{"compound": "Na3NpTi2S6", "space_group": "C2/m", "method": "DFT-r2SCAN", "net magnetic moment [μB/atom]": 0.50}